Within r²SCAN with HSE06 band edges, a Ge atom occupying a Ga lattice site in FeGa3 (space group P4_2/mnm) (Wyckoff site 8j, x = 0.34, y = 0.34, z = 0.26, optimal growth conditions for forming the defect) is found to have a formation energy E_f of the defect with charge +1 for a Fermi level at the top of the valence band of -0.45 eV and a formation energy E_f of the defect with charge 0 for a Fermi level at the top of the valence band of 0.40 eV.
Within r2SCAN, Fe7Al (space group R-3m) is found to have a shear modulus of elasticity of 64 GPa and a Young's modulus E of 169 GPa.